Calculated properties

Q: What does r2SCAN+rVV10 give for CaCeAs2 [R-3m]?
A: The electric field gradient V$_{zz}$ at Ca is -0.44 ×10²¹ V/m², the asymmetry parameter η of the Ca EFG tensor is 0.00, the magnitude of the Ca quadrupole coupling constant is 0.430 MHz, the Ca NQR frequency ν$_{NQR}$ (highest line) is 0.092 MHz, the electric field gradient V$_{zz}$ at As is 1.64 ×10²¹ V/m² and the asymmetry parameter η of the As EFG tensor is 0.00.

Task: estimate the DFT-r2SCAN result for YCuSn [P63/mmc].
Answer: electric field gradient V$_{zz}$ at Y -1.43 ×10²¹ V/m², asymmetry parameter η of the Y EFG tensor 0.00, electric field gradient V$_{zz}$ at Cu 4.26 ×10²¹ V/m², asymmetry parameter η of the Cu EFG tensor 0.00, magnitude of the Cu quadrupole coupling constant 22.7 MHz and Cu NQR frequency ν$_{NQR}$ (highest line) 11.3 MHz

Q: What does DFT-r2SCAN give for Fe$_3$Rh [Immm]?
A: The electric field gradient V$_{zz}$ at Rh is 1.34 ×10²¹ V/m² and the asymmetry parameter η of the Rh EFG tensor is 0.05.

Q: What does DFT-r2SCAN give for Ca$_2$AgAl [P4/mmm]?
A: The electric field gradient V$_{zz}$ at Al is -1.67 ×10²¹ V/m², the asymmetry parameter η of the Al EFG tensor is 0.00, the magnitude of the Al quadrupole coupling constant is 5.92 MHz and the Al NQR frequency ν$_{NQR}$ (highest line) is 1.77 MHz.

Task: estimate the r2SCAN+rVV10 result for Rb$_2$CeSb$_2$O$_6$ [C2/m].
Answer: electric field gradient V$_{zz}$ at Sb -32.4 ×10²¹ V/m², asymmetry parameter η of the Sb EFG tensor 0.01, magnitude of the Sb quadrupole coupling constant 426 MHz and Sb NQR frequency ν$_{NQR}$ (highest line) 128 MHz

Q: What does DFT-r2SCAN give for Y$_2$BiF$_{11}$ [Ibam]?
A: The electric field gradient V$_{zz}$ at Y is -15.9 ×10²¹ V/m², the asymmetry parameter η of the Y EFG tensor is 0.99, the electric field gradient V$_{zz}$ at Bi is 13.9 ×10²¹ V/m², the asymmetry parameter η of the Bi EFG tensor is 0.01, the magnitude of the Bi quadrupole coupling constant is 142 MHz and the Bi NQR frequency ν$_{NQR}$ (highest line) is 23.6 MHz.

Q: What does DFT-r2SCAN give for BaAu$_2$O$_2$ [I4$_1$/amd]?
A: The electric field gradient V$_{zz}$ at Ba is -13.2 ×10²¹ V/m², the asymmetry parameter η of the Ba EFG tensor is 0.00, the magnitude of the Ba quadrupole coupling constant is 75.6 MHz, the Ba NQR frequency ν$_{NQR}$ (highest line) is 37.8 MHz, the electric field gradient V$_{zz}$ at O is -8.51 ×10²¹ V/m² and the asymmetry parameter η of the O EFG tensor is 0.25.

Task: estimate the DFT-r2SCAN result for Na$_3$Y$_2$InO$_6$ [C2/m].
Answer: electric field gradient V$_{zz}$ at Y 6.63 ×10²¹ V/m², asymmetry parameter η of the Y EFG tensor 0.02, electric field gradient V$_{zz}$ at In 3.89 ×10²¹ V/m², asymmetry parameter η of the In EFG tensor 0.07, magnitude of the In quadrupole coupling constant 72.7 MHz and In NQR frequency ν$_{NQR}$ (highest line) 12.1 MHz

Q: What does DFT-r2SCAN give for Sr2Pt3ZnSi4 [P-4m2]?
A: The electric field gradient V$_{zz}$ at Sr is 2.58 ×10²¹ V/m², the asymmetry parameter η of the Sr EFG tensor is 0.71, the magnitude of the Sr quadrupole coupling constant is 19.0 MHz, the Sr NQR frequency ν$_{NQR}$ (highest line) is 3.04 MHz, the electric field gradient V$_{zz}$ at Zn is -1.72 ×10²¹ V/m² and the asymmetry parameter η of the Zn EFG tensor is 0.00.

Q: What does DFT-r2SCAN give for Mg4In4Sn5 [I4/m]?
A: The electric field gradient V$_{zz}$ at Mg is 0.22 ×10²¹ V/m², the asymmetry parameter η of the Mg EFG tensor is 0.56, the magnitude of the Mg quadrupole coupling constant is 1.07 MHz, the Mg NQR frequency ν$_{NQR}$ (highest line) is 0.305 MHz, the electric field gradient V$_{zz}$ at In is 1.77 ×10²¹ V/m² and the asymmetry parameter η of the In EFG tensor is 0.08.

Task: estimate the DFT-r2SCAN result for Ca$_2$Cu$_4$InSn$_3$ [P$\bar{4}$m2].
Answer: electric field gradient V$_{zz}$ at Ca 0.95 ×10²¹ V/m², asymmetry parameter η of the Ca EFG tensor 0.32, magnitude of the Ca quadrupole coupling constant 0.938 MHz, Ca NQR frequency ν$_{NQR}$ (highest line) 0.199 MHz, electric field gradient V$_{zz}$ at In -7.35 ×10²¹ V/m² and asymmetry parameter η of the In EFG tensor 0.00

Task: estimate the r2SCAN+rVV10 result for C$_{12}$H$_{16}$N$_2$O [P$\bar{1}$].
Answer: electric field gradient V$_{zz}$ at O -15.5 ×10²¹ V/m², asymmetry parameter η of the O EFG tensor 0.19, magnitude of the O quadrupole coupling constant 9.59 MHz and O NQR frequency ν$_{NQR}$ (highest line) 2.86 MHz